Computed values

Cu4TiGeSe6 (No. 8) by PET-MAD-S 1.6 (machine-learned potential) => volume of the conventional unit cell 518.3 Å³, number of atoms in the cell 24
mercury tungsten oxide Hg2WO4 (No. 15) by HSE06 => conventional cell volume (Z = 4) 470.1 Å³
Ga8Te3Se3S2 (No. 6) by PBE+D3(BJ) => volume of the unit cell (16 atoms) 414.3 Å³
ordered Mg0.5Zn0.5O (No. 166) by r²SCAN => unit cell volume (hexagonal axes) 228.2 Å³, number of atoms in the cell 24
calcium silver oxide CaAg2O4 (No. 88) by r²SCAN => cell volume V (28 atoms) 354.8 Å³, volume per atom 12.67 Å³
In3Al3As2Sb4 (No. 156) by PBEsol => cell volume 357.4 Å³, number of atoms in the cell 12
CuIn3Sb2Te2 (No. 35) by r2SCAN+rVV10 => volume of the unit cell (Z = 2) 518.1 Å³
Sr2Ag3Zn4Ga (P-4m2) by r²SCAN => unit cell volume (Z = 1) 214.0 Å³
Cs2Pb2Br3Cl3 (No. 69) by PBEsol => cell volume 1511 Å³, number of formula units Z 4
lead cadmium selenide PbCdSe2 (No. 156) by HSE06 => conventional cell volume (Z = 3) 404.6 Å³
W-Ir-Rh-Ni compound W4Ir3RhNi16 (No. 215) by r²SCAN => unit cell volume 279.4 Å³, number of atoms in the cell 24, volume per atom 11.64 Å³
lithium chromium sulfide LiCrS2 (No. 164) by PBEsol => cell volume 61.24 Å³, number of formula units Z 1
Gd-Au-Sn compound Gd2AuSn4 (No. 115) by SevenNet-l3i5 (machine-learned potential) => unit cell volume (Z = 1) 190.3 Å³
hafnium telluride HfTe (No. 109) by TM => unit cell volume 181.7 Å³, number of atoms in the cell 8, volume per atom 22.72 Å³
Be2B2O5 (No. 36) by r²SCAN => unit-cell volume (36 atoms) 257.4 Å³
rubidium iridium sulfide RbIrS2 (No. 166) by r²SCAN => unit cell volume (hexagonal axes) 299.0 Å³, number of atoms in the cell 12
BaVN2 (Cmce) by r²SCAN => unit-cell volume 529.0 Å³, number of formula units Z 8
tungsten molybdenum oxide W2MoO9 (No. 65) by WC => cell volume V (Z = 2) 360.5 Å³
Zn2PCl (P3m1) by MACE-MPA-0+D3(BJ) (machine-learned potential) => cell volume V 89.04 Å³, number of formula units Z 1
C4H9Cl2F3O3PSSb (P21/c) by rVV10 => cell volume (Z = 4) 1277 Å³
AgSbSeS (No. 160) by PBEsol => volume of the conventional unit cell (hexagonal axes, 12 atoms) 258.2 Å³, volume per atom 21.51 Å³
SrCaPbSnO6 (No. 7) by MACE-MPA-0 (machine-learned potential) => cell volume (20 atoms) 280.7 Å³
SnWS3Se (No. 160) by r2SCAN+D3(BJ) => volume of the conventional unit cell (hexagonal axes) 375.7 Å³, number of formula units Z 3, volume per atom 20.87 Å³
ordered Sn0.125Ge0.25Si0.625 (No. 121) by r²SCAN => volume of the unit cell (16 atoms) 357.0 Å³
lanthanum iridium silicide LaIrSi3 (No. 107) by MACE-MPA-0 (machine-learned potential) => volume of the conventional unit cell 183.2 Å³, number of formula units Z 2
RbErSnTe3 (P21/m) by r2SCAN+rVV10 => unit cell volume 451.0 Å³, number of formula units Z 2
ordered Ge0.5Si0.5O2 (No. 65) by AM05 => unit cell volume (12 atoms) 105.1 Å³
Cr-Pt-Al compound CrPtAl (No. 194) by LAK (remark: not the ground state) => unit cell volume (Z = 2) 91.03 Å³, volume per atom 15.17 Å³
CaCo2Ge2 (I4/mmm) by r²SCAN => unit cell volume 159.3 Å³, number of atoms in the cell 10
calcium silver mercury chloride CaAg2HgCl6 (No. 146) by r2SCAN+rVV10 => volume of the conventional unit cell (hexagonal axes) 739.2 Å³, number of formula units Z 3, volume per atom 24.64 Å³
rubidium copper fluoride Rb2CuF6 (No. 139) by r²SCAN => cell volume 300.1 Å³, number of atoms in the cell 18, volume per atom 16.67 Å³
copper iron oxide CuFeO3 (No. 148) by r2SCAN+U => cell volume V (hexagonal axes) 292.8 Å³, number of formula units Z 6